{"compound": "ZrTiBr8", "space_group": "P2, #3", "method": "r2SCAN+D3(BJ)-ATM", "volume of the unit cell (10 atoms) [Å³]": 314.6, "volume per atom [Å³]": 31.46}
{"compound": "Lu2Mo3Si4", "space_group": "Pnma, #62", "method": "r2SCAN", "volume of the unit cell [Å³]": 582.1, "number of atoms in the cell": 36}
{"compound": "KTiO(OH)3", "space_group": "R-3, #148", "method": "HSE06", "volume of the unit cell (hexagonal axes, 54 atoms) [Å³]": 739.8}
{"compound": "Sr2InNbO6", "space_group": "P21/c", "method": "r2SCAN", "volume of the unit cell [Å³]": 268.6, "number of atoms in the cell": 20}
{"compound": "KTlMnSnI6", "space_group": "R3, #146", "method": "LDA", "volume of the unit cell (hexagonal axes) [Å³]": 1096, "number of atoms in the cell": 30}
{"compound": "Nb4NiSn", "space_group": "P4/mcc, #124", "method": "PBEsol", "volume of the unit cell [Å³]": 207.3, "number of formula units Z": 2}
{"compound": "Si3As2P", "space_group": "P2/m, #10", "method": "r2SCAN", "volume of the unit cell [Å³]": 332.2, "number of formula units Z": 2, "volume per atom [Å³]": 27.68}
{"compound": "In2AsSb", "space_group": "P-4m2", "method": "PET-MAD-S 1.6 (machine-learned potential)", "volume of the unit cell (4 atoms) [Å³]": 126.2}
{"compound": "Sr5Se4Te", "space_group": "I4/m", "method": "PBEsol", "volume of the unit cell [Å³]": 623.0, "number of formula units Z": 2}
{"compound": "Y2CoAg", "space_group": "Fm-3m, #225", "method": "PBE", "volume of the unit cell [Å³]": 344.5, "number of atoms in the cell": 16}
{"compound": "Li5VO5", "space_group": "C2/m", "method": "PET-OMAD-S+D3(BJ) (machine-learned potential)", "volume of the unit cell (22 atoms) [Å³]": 183.8, "volume per atom [Å³]": 8.354}
{"compound": "Rb2AgP", "space_group": "Cmcm, #63", "method": "PET-OMAD-S (machine-learned potential)", "volume of the unit cell (16 atoms) [Å³]": 481.9, "volume per atom [Å³]": 30.12}
{"compound": "Ag4AlIn3Te8", "space_group": "C2", "method": "PBE", "volume of the unit cell [Å³]": 1092, "number of atoms in the cell": 32, "volume per atom [Å³]": 34.11}
{"compound": "Gd2Mn2Si5Ge", "space_group": "Amm2, #38", "method": "PBEsol", "volume of the unit cell [Å³]": 325.6, "number of atoms in the cell": 20}
{"compound": "V3Zn3Al", "space_group": "P63/m, #176", "method": "PET-OMAD-S (machine-learned potential)", "volume of the unit cell (14 atoms) [Å³]": 188.7, "volume per atom [Å³]": 13.48}
{"compound": "Ca3Al2P4", "space_group": "C2/c, #15", "method": "r2SCAN+rVV10", "volume of the unit cell [Å³]": 793.8, "number of formula units Z": 4, "volume per atom [Å³]": 22.05}